DFT results

barium bismuth iron oxide (Ba2BiFeO5) (#36) by r²SCAN+U → E_hull 80 meV atom⁻¹, mass density 6.54 g/cm³, energy of formation including the spin-orbit interaction -2.143 eV atom⁻¹
In(NO3)3·5H2O (#15) by r²SCAN+rVV10 → E_hull 0.0 meV atom⁻¹, cohesive energy E_c 3.75 eV atom⁻¹, mass density 2.50 g/cm³
sodium magnesium zirconium telluride (Na2MgZr2Te6) (#12) by r²SCAN+rVV10 → E_hull 22 meV atom⁻¹, cohesive energy E_c 3.89 eV atom⁻¹, mass density 5.04 g/cm³, energy of formation including the spin-orbit interaction -1.061 eV atom⁻¹
wolframite-type scandium niobate by r2SCAN meta-GGA → E_hull 0.0 meV atom⁻¹, cohesive energy E_c 7.00 eV atom⁻¹, mass density 4.80 g/cm³
intermetallic Ba8RhPt2Sn (#65) by r2SCAN meta-GGA → E_hull 91 meV atom⁻¹, cohesive energy E_c 3.55 eV atom⁻¹, mass density 5.11 g/cm³, energy of formation including the spin-orbit interaction -0.494 eV atom⁻¹
intermetallic Rh2MnGa (#225) by r2SCAN meta-GGA → E_hull 0.0 meV atom⁻¹, mass density 10.04 g/cm³
CsLiPuO3 (P21/m) by r²SCAN+U → E_hull 4 meV atom⁻¹, mass density 6.62 g/cm³
barium copper platinum oxide (Ba3CuPtO6) (#15) by r²SCAN+U → E_hull 0.0 meV atom⁻¹, mass density 7.38 g/cm³, energy of formation including the spin-orbit interaction -2.114 eV atom⁻¹